Simulation summary

EAM (force field) gives Pt4PdNi5 (P4/mmm) a conventional cell volume of 126.8 Å³ and a number of atoms in the cell of 10.

GGA-PBE predicts that Tm₃Ni₄Ge₄ (Immm) has a conventional cell volume (Z = 2) of 372.9 Å³.

PET-MAD-S 1.6+D3(BJ) (machine-learned potential) gives trigonal selenium a conventional cell volume (3 atoms) of 82.77 Å³.

r²SCAN predicts that Ti₆Mn₅Au (Immm) has a conventional cell volume of 360.7 Å³, a number of formula units Z of 2 and a volume per atom of 15.03 Å³.